DFT results

HAsO3 (P21/c)
functional: r2SCAN+rVV10
field gradient Vzz (H): 3.31 ×10²¹ V/m²
field gradient's asymmetry (H): 0.11
quadrupole coupling size (H): 0.229 MHz
highest NQR line (H): 0.178 MHz
field gradient Vzz (As): 7.91 ×10²¹ V/m²
field gradient's asymmetry (As): 0.51

AgHgGe2O6 (C2/c, monoclinic)
functional: r²SCAN
field gradient Vzz (Ag): 9.32 ×10²¹ V/m²
field gradient Vzz (Ge): -6.06 ×10²¹ V/m²
field gradient's asymmetry (Ge): 0.45
quadrupole coupling size (Ge): 28.7 MHz
highest NQR line (Ge): 4.70 MHz

C6H2Cl4 (P21/c, monoclinic)
functional: r2SCAN+rVV10
field gradient Vzz (H): 2.81 ×10²¹ V/m²
field gradient's asymmetry (H): 0.08
quadrupole coupling size (H): 0.194 MHz
highest NQR line (H): 0.150 MHz

Ti2MnPt2CuGa2 (P-4m2)
functional: r²SCAN
field gradient Vzz (Ti): -0.93 ×10²¹ V/m²
field gradient's asymmetry (Ti): 0.54
quadrupole coupling size (Ti): 5.52 MHz
highest NQR line (Ti): 1.15 MHz
field gradient Vzz (Mn): -0.29 ×10²¹ V/m²
field gradient's asymmetry (Mn): 0.00

Gd5Pb3 (P63/mcm, hexagonal)
functional: r²SCAN
field gradient Vzz (Pb): 19.6 ×10²¹ V/m²
field gradient's asymmetry (Pb): 0.20

U2Ni3CuSi4 (P-4m2, tetragonal)
functional: r²SCAN
field gradient Vzz (Cu): -1.18 ×10²¹ V/m²
field gradient's asymmetry (Cu): 0.23
quadrupole coupling size (Cu): 6.30 MHz
highest NQR line (Cu): 3.18 MHz

BaAu2SbSe4 (I222, orthorhombic)
functional: r2SCAN+rVV10
field gradient Vzz (Ba): -4.45 ×10²¹ V/m²
field gradient's asymmetry (Ba): 0.95
quadrupole coupling size (Ba): 25.4 MHz
highest NQR line (Ba): 14.5 MHz
field gradient Vzz (Sb): 1.93 ×10²¹ V/m²
field gradient's asymmetry (Sb): 0.63

In3Ga4Sn2 (P-1)
functional: r²SCAN
field gradient Vzz (Sn): 5.39 ×10²¹ V/m²
field gradient's asymmetry (Sn): 0.30

BaInGe (P63/mmc, hexagonal)
functional: r²SCAN
field gradient Vzz (In): 1.85 ×10²¹ V/m²
field gradient's asymmetry (In): 0.00
quadrupole coupling size (In): 34.5 MHz
highest NQR line (In): 5.76 MHz
field gradient Vzz (Ge): -2.48 ×10²¹ V/m²
field gradient's asymmetry (Ge): 0.00

Tl2U3HfO12 (R-3m)
functional: r²SCAN
field gradient Vzz (Tl): -6.34 ×10²¹ V/m²
field gradient's asymmetry (Tl): 0.00
field gradient Vzz (U): -22.7 ×10²¹ V/m²
field gradient's asymmetry (U): 0.09
field gradient Vzz (Hf): 1.40 ×10²¹ V/m²
field gradient's asymmetry (Hf): 0.00

RbCdAuSe2 (Cmme, orthorhombic)
functional: r2SCAN+rVV10
field gradient Vzz (Rb): 1.13 ×10²¹ V/m²
quadrupole coupling size (Rb): 3.64 MHz
highest NQR line (Rb): 1.82 MHz
field gradient Vzz (Cd): 5.74 ×10²¹ V/m²
field gradient's asymmetry (Cd): 0.53

C32H26O2 (P-1, triclinic)
functional: r2SCAN+rVV10
field gradient Vzz (O): 17.2 ×10²¹ V/m²
field gradient's asymmetry (O): 0.68
quadrupole coupling size (O): 10.6 MHz
highest NQR line (O): 2.96 MHz

Hf4GaSnN2 (P-6m2)
functional: r²SCAN
field gradient Vzz (N): -0.21 ×10²¹ V/m²
field gradient's asymmetry (N): 0.00
quadrupole coupling size (N): 0.102 MHz
highest NQR line (N): 0.077 MHz

Fr2UCl6 (P-3m1, trigonal)
functional: r2SCAN+U
field gradient Vzz (Fr): 0.016 ×10²¹ V/m²
field gradient's asymmetry (Fr): 0.00
field gradient Vzz (Cl): 3.62 ×10²¹ V/m²
field gradient's asymmetry (Cl): 0.27
quadrupole coupling size (Cl): 7.16 MHz
highest NQR line (Cl): 3.62 MHz

La2InAl3 (Fmmm, orthorhombic)
functional: r²SCAN
field gradient Vzz (In): 1.37 ×10²¹ V/m²
field gradient's asymmetry (In): 0.11
quadrupole coupling size (In): 25.5 MHz
highest NQR line (In): 4.25 MHz

Na3Pb2PaTe6 (C2/m, monoclinic)
functional: r2SCAN+rVV10
field gradient Vzz (Pb): -2.91 ×10²¹ V/m²
field gradient's asymmetry (Pb): 0.15
field gradient Vzz (Pa): 2.29 ×10²¹ V/m²
field gradient's asymmetry (Pa): 0.68

Cu2Au3Zn3 (P-62m, hexagonal)
functional: r²SCAN
field gradient Vzz (Cu): -0.81 ×10²¹ V/m²
field gradient's asymmetry (Cu): 0.00
quadrupole coupling size (Cu): 4.30 MHz
highest NQR line (Cu): 2.15 MHz
field gradient Vzz (Zn): -5.45 ×10²¹ V/m²
field gradient's asymmetry (Zn): 0.55

SrPdZn3 (Cmcm, orthorhombic)
functional: r²SCAN
field gradient Vzz (Sr): 3.33 ×10²¹ V/m²
field gradient's asymmetry (Sr): 0.12
quadrupole coupling size (Sr): 24.5 MHz
highest NQR line (Sr): 4.09 MHz
field gradient Vzz (Pd): -4.87 ×10²¹ V/m²
field gradient's asymmetry (Pd): 0.35

SrY5In6 (Immm, orthorhombic)
functional: r²SCAN
field gradient Vzz (Sr): 1.32 ×10²¹ V/m²
field gradient's asymmetry (Sr): 0.56
quadrupole coupling size (Sr): 9.72 MHz
highest NQR line (Sr): 1.58 MHz

Cr2GeN (Cmcm, orthorhombic)
functional: r²SCAN
field gradient Vzz (Cr): 1.12 ×10²¹ V/m²
field gradient's asymmetry (Cr): 0.09
quadrupole coupling size (Cr): 4.05 MHz
highest NQR line (Cr): 2.03 MHz
field gradient Vzz (Ge): -15.8 ×10²¹ V/m²
field gradient's asymmetry (Ge): 0.23

Y3ScSe4 (Cmmm, orthorhombic)
functional: r²SCAN
field gradient Vzz (Sc): 0.04 ×10²¹ V/m²
field gradient's asymmetry (Sc): 0.84
quadrupole coupling size (Sc): 0.238 MHz
highest NQR line (Sc): 0.047 MHz

SrHf(PO4)2 (C2/m, monoclinic)
functional: r²SCAN
field gradient Vzz (Sr): -6.05 ×10²¹ V/m²
field gradient's asymmetry (Sr): 0.72
quadrupole coupling size (Sr): 44.6 MHz
highest NQR line (Sr): 7.12 MHz
field gradient Vzz (Hf): -19.4 ×10²¹ V/m²
field gradient's asymmetry (Hf): 0.38

C8H10CuN8O6 (P-1, triclinic)
functional: r2SCAN+rVV10
field gradient Vzz (Cu): -6.86 ×10²¹ V/m²
field gradient's asymmetry (Cu): 0.87
quadrupole coupling size (Cu): 36.5 MHz
highest NQR line (Cu): 20.4 MHz

Ba2GaSbS5 (Cmc21)
functional: r2SCAN+rVV10
field gradient Vzz (Ga): -4.04 ×10²¹ V/m²
field gradient's asymmetry (Ga): 0.32
quadrupole coupling size (Ga): 16.7 MHz
highest NQR line (Ga): 8.48 MHz
field gradient Vzz (Sb): -18.2 ×10²¹ V/m²
field gradient's asymmetry (Sb): 0.03

La2NBr2F (Ibam)
functional: r²SCAN
field gradient Vzz (F): -1.14 ×10²¹ V/m²
field gradient's asymmetry (F): 0.13

VMo4Cr (P4/mmm, tetragonal)
functional: r²SCAN
field gradient Vzz (V): 0.26 ×10²¹ V/m²
field gradient's asymmetry (V): 0.00
quadrupole coupling size (V): 0.326 MHz
highest NQR line (V): 0.070 MHz
field gradient Vzz (Cr): -1.36 ×10²¹ V/m²
field gradient's asymmetry (Cr): 0.00

Ta3S4 (P63/m, hexagonal)
functional: r²SCAN
field gradient Vzz (Ta): -8.02 ×10²¹ V/m²
field gradient's asymmetry (Ta): 0.17
quadrupole coupling size (Ta): 615 MHz
highest NQR line (Ta): 131 MHz

LaCrSi2 (Cmcm, orthorhombic)
functional: r²SCAN
field gradient Vzz (La): -1.63 ×10²¹ V/m²
field gradient's asymmetry (La): 0.30
quadrupole coupling size (La): 8.11 MHz
highest NQR line (La): 1.72 MHz
field gradient Vzz (Cr): 1.38 ×10²¹ V/m²
field gradient's asymmetry (Cr): 0.16

Ca2NbO3N (Cmc21)
functional: r²SCAN
field gradient Vzz (Ca): 3.57 ×10²¹ V/m²
field gradient's asymmetry (Ca): 0.31
quadrupole coupling size (Ca): 3.52 MHz
highest NQR line (Ca): 0.746 MHz
field gradient Vzz (Nb): 7.54 ×10²¹ V/m²
field gradient's asymmetry (Nb): 0.04

La2Co3Sn (R-3m, rhombohedral)
functional: r²SCAN
field gradient Vzz (La): 4.75 ×10²¹ V/m²
field gradient's asymmetry (La): 0.00
quadrupole coupling size (La): 23.7 MHz
highest NQR line (La): 5.07 MHz
field gradient Vzz (Co): 2.21 ×10²¹ V/m²
field gradient's asymmetry (Co): 0.84

Tl2ZrSi3O9 (P63/m)
functional: r²SCAN
field gradient Vzz (Tl): 9.49 ×10²¹ V/m²
field gradient's asymmetry (Tl): 0.00
field gradient Vzz (Zr): -1.97 ×10²¹ V/m²
field gradient's asymmetry (Zr): 0.00
quadrupole coupling size (Zr): 8.38 MHz
highest NQR line (Zr): 2.51 MHz

Hf10CuSb5 (I422)
functional: r²SCAN
field gradient Vzz (Cu): 3.75 ×10²¹ V/m²
field gradient's asymmetry (Cu): 0.00
quadrupole coupling size (Cu): 19.9 MHz
highest NQR line (Cu): 9.96 MHz